Computed values

Task: estimate the DFT-r2SCAN result for MgIrIn2 (space group Cmcm).
Answer: reflectance (450 nm) 46 %, reflectance (550 nm) 52 %, reflectance (633 nm) 55 % and reflectance (650 nm) 57 %